Simulation summary

According to r2SCAN+rVV10, rhombohedral AlF3(01-12) grown on hexagonal GaN(10-10) has an ideal work of separation (W_sep) of 0.99 J/m2, a shortest interatomic distance across the interface of 1.91 angstrom and an interface dipole potential of 1.70 eV. According to r2SCAN+rVV10, tetragonal Cu2CdGeSe4(103) grown on tetragonal CuGaSe2(103) has an ideal work of separation (W_sep) of 1.28 J/m2, a shortest interatomic distance across the interface of 2.36 angstrom and an interface dipole potential of -0.57 eV. At the r2SCAN+rVV10 level, cubic CoSi(110) grown on C49 ZrSi2(010) shows an ideal work of separation (W_sep) of 3.10 J/m2, a shortest interatomic distance across the interface of 2.35 angstrom and a ΔΦ (film relative to the substrate) of 1.69 eV. According to r2SCAN+rVV10, tetragonal BaSe3(001) grown on cubic MgS(100) has an ideal work of separation (W_sep) of 0.258 J/m2, a shortest interatomic distance across the interface of 2.91 angstrom and an interface dipole potential of -0.298 eV. According to r2SCAN+rVV10, P-3m1 MgCl2(0001) on R-3c Al2O3(0001) has an ideal work of separation (W_sep) of 0.300 J/m2, a shortest interatomic distance across the interface of 2.78 angstrom and an interface dipole potential of -0.592 eV. At the r2SCAN+rVV10 level, hexagonal Ti(0001) grown on cubic AlP(111)A (remark: this method failed a lab check: work of separation) shows an ideal work of separation (W_sep) of 3.27 J/m2. According to r2SCAN+rVV10, cubic CoAl(110) grown on chalcopyrite CuAlTe2(110) (remark: this method failed a lab check: work of separation) has an ideal work of separation (W_sep) of 1.75 J/m2. At the r2SCAN+rVV10 level, monoclinic Ta2Te3(20-1) grown on cubic KBr(100) (remark: this method failed a lab check: work of separation) shows an ideal work of separation (W_sep) of 0.211 J/m2. According to r2SCAN+rVV10, R-3m BaTiF6(01-12) on P42/mcm AgTaF6(110) has an ideal work of separation (W_sep) of 0.717 J/m2, a shortest interatomic distance across the interface of 2.31 angstrom and an interface dipole potential of -0.366 eV. According to r2SCAN+rVV10, tetragonal MgF2(110) grown on SiC(110) (F-43m) has an ideal work of separation (W_sep) of 1.16 J/m2, a shortest interatomic distance across the interface of 1.65 angstrom and an interface dipole potential of -0.98 eV. At the r2SCAN+rVV10 level, Pt(111) on YAlO3(001) (orthorhombic perovskite structure) (remark: this method failed a lab check: a work of adhesion's change between two substrates) shows a separation work of 1.54 J/m2, a W_ad (capped at 2γ_metal) of 1.54 J/m2 and a contact angle of 105 deg. At the r2SCAN+rVV10 level, orthorhombic Sr2SnS4(010) grown on hexagonal CdS(11-20) shows an ideal work of separation (W_sep) of 0.511 J/m2, a shortest interatomic distance across the interface of 2.59 angstrom and an interface dipole potential of -1.44 eV. According to r2SCAN+rVV10, hexagonal SrP(10-10) grown on cubic MgSe(100) has an ideal work of separation (W_sep) of 1.08 J/m2, a shortest interatomic distance across the interface of 2.54 angstrom and an interface dipole potential of -0.819 eV. At the r2SCAN+rVV10 level, Fm-3m VN(100) on I41/amd Sn(110) shows an ideal work of separation (W_sep) of 0.92 J/m2, a shortest interatomic distance across the interface of 2.84 angstrom and a ΔΦ (film relative to the substrate) of -0.76 eV. At the r2SCAN+rVV10 level, Rh(111) on a LaInO3(100) (orthorhombic perovskite structure) substrate (remark: this method failed a lab check: a work of adhesion's change between two substrates) shows a separation work of 1.85 J/m2, a W_ad (capped at 2γ_metal) of 1.85 J/m2 and a contact angle of 108 deg. According to r2SCAN+rVV10, cubic KBr(110) grown on tetragonal CuGaS2(110) has an ideal work of separation (W_sep) of 0.334 J/m2, a shortest interatomic distance across the interface of 2.43 angstrom and an interface dipole potential of -1.27 eV. At the r2SCAN+rVV10 level, monoclinic Bi2Se3O10(11-1) grown on rhombohedral GeSb2Te4(0001) shows an ideal work of separation (W_sep) of 0.16 J/m2, a shortest interatomic distance across the interface of 2.92 angstrom and an interface dipole potential of -0.15 eV. At the r2SCAN+rVV10 level, Fm-3m SrF2(110) on R-3c RhF3(10-14) shows an ideal work of separation (W_sep) of 1.63 J/m2, a shortest interatomic distance across the interface of 1.96 angstrom and an interface dipole potential of -2.21 eV. According to r2SCAN+rVV10, P63/mmc Hf2S(0001) on Pm-3m LaSn3(111) has an ideal work of separation (W_sep) of 2.89 J/m2, a shortest interatomic distance across the interface of 3.09 angstrom and a ΔΦ (film relative to the substrate) of 0.76 eV. At the r2SCAN+rVV10 level, orthorhombic ZrGe2(010) grown on monoclinic Cu2GeSe3(010) (remark: this method failed a lab check: work of separation) shows an ideal work of separation (W_sep) of 1.86 J/m2. According to r2SCAN+rVV10, Cmcm TiSi2(001) on P4/nbm BaAl2Te4(100) (remark: this method failed a lab check: work of separation) has an ideal work of separation (W_sep) of 0.398 J/m2. According to r2SCAN+rVV10, F-43m GaSb(110) on Cmcm Ta3N5(001) has an ideal work of separation (W_sep) of 0.679 J/m2, a shortest interatomic distance across the interface of 1.96 angstrom and an interface dipole potential of 0.376 eV. At the r2SCAN+rVV10 level, rhombohedral KYS2(0001) grown on tetragonal TbPO4(100) shows an ideal work of separation (W_sep) of 0.212 J/m2, a shortest interatomic distance across the interface of 2.84 angstrom and an interface dipole potential of -0.550 eV. According to r2SCAN+rVV10, cubic InAs(110) grown on cubic BaF2(110) has an ideal work of separation (W_sep) of 0.658 J/m2, a shortest interatomic distance across the interface of 2.24 angstrom and an interface dipole potential of 2.01 eV. At the r2SCAN+rVV10 level, cubic RbF(100) grown on rhombohedral Ba3Nb2O8(01-12) shows an ideal work of separation (W_sep) of 0.415 J/m2, a shortest interatomic distance across the interface of 2.56 angstrom and an interface dipole potential of -0.678 eV. According to r2SCAN+rVV10, 3C-Ag(100) grown on monoclinic Ni3Sn4(001) has an ideal work of separation (W_sep) of 2.12 J/m2, a shortest interatomic distance across the interface of 2.77 angstrom and a ΔΦ (film relative to the substrate) of -0.08 eV. At the r2SCAN+rVV10 level, rhombohedral La4Ti3O12(0001) grown on rhombohedral MoS2(0001) shows an ideal work of separation (W_sep) of 0.518 J/m2, a shortest interatomic distance across the interface of 3.15 angstrom and an interface dipole potential of -0.365 eV. According to r2SCAN+rVV10, Ag(001) on a MoSi2(110) (molybdenum disilicide structure) substrate has a separation work of 2.05 J/m2, a W_ad (capped at 2γ_metal) of 2.05 J/m2, a contact angle of 54 deg and a film–substrate separation of 2.34 angstrom. At the r2SCAN+rVV10 level, orthorhombic Y4C5(110) grown on fcc Cu(100), coincidence cell 2 shows an ideal work of separation (W_sep) of 2.37 J/m2, a shortest interatomic distance across the interface of 1.98 angstrom and a ΔΦ (film relative to the substrate) of -0.946 eV. At the r2SCAN+rVV10 level, antifluorite K2S(110) grown on tetragonal CuInSe2(110), coincidence cell 2 shows an ideal work of separation (W_sep) of 0.653 J/m2, a shortest interatomic distance across the interface of 2.16 angstrom and an interface dipole potential of -1.86 eV. According to r2SCAN+rVV10, Cmcm BaCu4S3(010) on F-43m GaSb(110) has an ideal work of separation (W_sep) of 0.40 J/m2, a shortest interatomic distance across the interface of 3.58 angstrom and an interface dipole potential of -1.31 eV. At the r2SCAN+rVV10 level, hexagonal Ti2AlC(0001) grown on tetragonal RbN3(001) (remark: this method failed a lab check: work of separation) shows an ideal work of separation (W_sep) of 2.66 J/m2.